DFT results

TaCu2TlS4 (Ama2); DFT-r2SCAN; hole mass along the a-axis 0.68 m₀; hole eff. mass (b direction) 6.8 m₀; c-axis hole effective mass 6.8 m₀
ZrInNaBr6 (P-31c); r2SCAN+rVV10; volume per atom 33 Å³/atom
Ir2TaZrSr (I-4m2); DFT-r2SCAN; absorption cross section per unit volume of a small sphere in water from 400 to 700 nm 14 μm²/μm³; absorption cross section per unit volume of a small sphere in water from 700 to 1350 nm 8.0 μm²/μm³
ScCuZn3 (P21/m); DFT-r2SCAN; Cu NQCC (absolute value) 6.33 MHz; maximum copper nuclear quadrupole resonance (NQR) frequency 3.18 MHz
MgTi2O4 (I41/a); r2SCAN+U; spin-spiral stabilization energy relative to the most stable collinear configuration 0.0 meV per magnetic atom; fractional lowering of the spin-twist energy by competing exchange 5 %; canting angle from collinear alignment of the spin spiral's closest spins that rotate relative to each other 0.00 deg; spin-spiral twist rate q 0 ° per nm
Pb6YEu (P4/mmm); DFT-r2SCAN; nearest-neighbour Pb–Pb distance 3.44 Å; nearest-neighbour Y–Pb distance 3.44 Å; nearest-neighbour Eu–Pb distance 3.45 Å
RhNbGe (F-43m); DFT-PBEsol; electron effective mass 0.20 m₀
TiZrSi (Ima2); PET-MAD-S 1.6 (machine-learned potential) (remark: without LO-TO splitting); highest-frequency Γ mode without LO–TO splitting 363 1/cm
C8H13CuN5O7 (P-1); DFT-HSE06; calculated direct band gap 3.67 eV
β-Nb2N (P-31m); PBEsol+DMFT at 600 K with a fixed double counting; spectral weight on magnetic ions normalised to the total at the poorer edge of the DMFT energy gap, assigned 0 if there is no gap or a broad band sets it 0.00 %
orthorhombic PbCsBr3; r2SCAN+rVV10; C33 18.6 GPa; C44 6.4 GPa; C66 7.6 GPa
Zr2Se3S3 (Pm), at 600 K; r2SCAN+rVV10; frequency at which the normalised accumulated lattice thermal conductivity reaches 50% 47 1/cm; frequency at which the normalised accumulated lattice thermal conductivity reaches 90% 128 1/cm
ZnCr2Ge (P2_1/m); DFT-r2SCAN; volume per atom 15 Å³/atom
Ga2Ca3Si3O12 (Ia-3d); r2SCAN shifted to the HSE06 gap; zero-frequency electronic refractive index 1.75; clamped-ion dielectric permittivity ε(∞) 3.05; n at 589 nm 1.76; Abbe number (νd) 69; absorption threshold for vertical transitions at α = 1 μm⁻¹ 7.04 eV; calculated energy difference ΔE (absorption onset minus band gap) 0.60 eV; vs experiment: refractive index 1.771 (at 589 nm)
Ni2PtCo3Fe2 (Cmmm); PET-OMat-S (machine-learned potential); K0 186 GPa
C7H6BNO2 (Fdd2); r2SCAN+SOC; r2SCAN band gap with spin-orbit coupling 3.73 eV
Ga8As7P (F-43m); DFT-r2SCAN; K0 74 GPa
In5Fe2Zr4 (P2/m); DFT-r2SCAN; single-crystal elastic constant C11 157 GPa; single-crystal elastic constant C12 60.1 GPa; single-crystal elastic constant C13 59.6 GPa; single-crystal elastic constant C22 150 GPa; single-crystal elastic constant C23 61.3 GPa; single-crystal elastic constant C33 180 GPa
CuLaOTe (P4/nmm); DFT-r2SCAN; volume per atom 20 Å³/atom
SnPd5Ca6 (Immm); DFT-r2SCAN (remark: metallic, and in good metals electrons carry most of the heat); Pugh ratio (K/G) 3.77; longitudinal sound velocity vL 3.76 km s⁻¹; transverse elastic wave velocity vt 1.66 km s⁻¹; average speed of sound 1.88 km s⁻¹; characteristic Debye temperature Θ 198 K; minimum lattice thermal conductivity κ_min 0.49 W m⁻¹ K⁻¹
ZnCd4S5 (R3m), H interstitial defect, in the growth that favours it most; r2SCAN with HSE06 band edges; E_f(q = +1, EF = E_VBM) 0.16 eV; E_f(q = -1, EF = E_VBM) 3.75 eV
InSb0.1875As0.8125–In0.3125Al0.6875As0.25Sb0.75 heterointerface, coherently strained to (001)-oriented GaSb; HSE06+SOC; CBO (In0.3125Al0.6875As0.25Sb0.75 relative to InSb0.1875As0.8125) 1.226 eV; VBO (InSb0.1875As0.8125 relative to In0.3125Al0.6875As0.25Sb0.75) -0.045 eV; calculated energy gap of InSb0.1875As0.8125 0.111 eV; calculated energy gap of In0.3125Al0.6875As0.25Sb0.75 1.292 eV
GaNiLa (Pnma); DFT-r2SCAN; mean atoms-in-molecules (AIM) basin volume for La 22.0 Å3; mean atoms-in-molecules (AIM) basin volume for Ni 17.4 Å3; mean atoms-in-molecules (AIM) basin volume for Ga 19.3 Å3
Si2BC2P (Cmc2_1); r2SCAN+rVV10; crystal density 3.14 g/cc; energy above the lowest-energy combination of other phases 185 meV/atom; E_coh 6.01 eV per atom
GeSi4As (R-3m); r2SCAN+D4; E_f 0.0 eV per atom
Pb4KCs3O6 (R3); DFT-PBEsol; hole effective mass mh* harmonically averaged over directions 0.352 m₀; arithmetic mean of the Voigt and Reuss shear moduli 8.97 GPa; VRH-averaged elastic modulus E 23.27 GPa; maximum zone-centre vibrational frequency of the computational cell 576.5 1/cm; mixing energy relative to K2Pb2O3 and Cs2Pb2O3 in the I213 structure 8.793 meV/atom; Poisson's ratio (Voigt–Reuss–Hill average) 0.297
hexagonal TaSi2, XPS Si 2p3/2 signal; DFT-HSE06; core-electron binding energy (CEBE) measured from the Fermi level 99.42 eV
fcc Cu, substitutional In atom, 1 in 27; DFT-PBEsol (remark: doubtful); ΔE_sub 0.3 eV
SrAl3 (Pmmn); DFT-r2SCAN; plasma energy ħω_p 4.62 eV; RMS Fermi velocity 7.54 ×10⁵ m/s; ρ0λ product 18.7 ×10⁻¹⁶ Ω m²; smallest intraband plasma frequency 1.94 eV; maximum plasma frequency 5.78 eV; resistivity–mean free path product along the best axis 13.3 ×10⁻¹⁶ Ω m²
Hg2GeSiP4 (I-4), at 300 K; DFT-r2SCAN; lattice contribution to the thermal conductivity along a within one grain of size 100 nm 1.4 W m⁻¹ K⁻¹; grain-interior phonon thermal conductivity parallel to b at 100 nm grain size 1.4 W m⁻¹ K⁻¹; lattice thermal conductivity κL of an individual 100 nm crystallite along the c axis 1.2 W m⁻¹ K⁻¹
P6/mmm ZrB2(11-20) on P42/nmc ZrO2(001); r2SCAN+rVV10; shortest interfacial contact distance 2.01 Å; interface dipole -0.831 eV
kalsilite (AlKSiO4) (P6_3); DFT-r2SCAN; clamped-ion dielectric permittivity ε(∞) 2.36; ionic permittivity 3.63; refractive index 1.54; birefringence 0.004; reflectivity below the band gap 0.045; electronic dipole polarizability 7.49 Å³ per formula unit; vs experiment: refractive index 1.54 (kalsilite, at 589 nm, anisotropic crystal), size of the birefringence 0.005 (kalsilite, at 589 nm)